Computed values

Crystal	Space group	Case	Functional	Remark	Energy relative to the I41md order [meV/atom]
WSiO4	Pmm2, no. 25	Pmm2 configuration, 40% heteroatomic pairs	DFT-r2SCAN	doubtful	-21.16